Calculated properties

compound; symmetry; functional; ratio of absorption cross-section to particle volume for a small sphere suspended in water at wavelengths of 400 to 700 nm [μm²/μm³]; ratio of absorption cross-section to particle volume for a small sphere suspended in water at wavelengths of 700 to 1350 nm [μm²/μm³]
intermetallic SmNiGa4; Cmcm; DFT-r2SCAN; 12; 4.1
K2CoBr6; R-3m; r²SCAN+U+rVV10; 9.4; 23
intermetallic Y4PtAg3; P4/mmm; DFT-r2SCAN; 34; 7.1
intermetallic TiRhCuZn; I-4m2; DFT-r2SCAN; 11; 3.8